DFT results

1. Sc6AsS3 [P2_1/m], (30-1) slab: DFT (r2SCAN) electron work function 3.1 eV
2. Ni3Cu [P-6m2], (10-10) slab, terminated by Cu over 2 Ni: DFT (r2SCAN) electron work function 4.8 eV
3. ditungsten boride [I4/mcm], (110) slab, terminated by 2 W over W: DFT (r2SCAN) electron work function 5.0 eV
4. Ni2CuIn [I-4m2], (100) slab, 7.5 Å thick film: DFT (r2SCAN) electron work function 4.5 eV